Simulation summary

As2Te2S [R-3m] by HSE -> computed electronic band gap of a single layer 1.38 eV